Simulation summary

Compound, Case, Functional, Work function Φ [eV]
Ge3 Ti2 Zn1, "(110)-cut slab, ≈8-Å-thick layer, indices in the ordered crystal's lattice basis", vdW-DF-cx, 4.11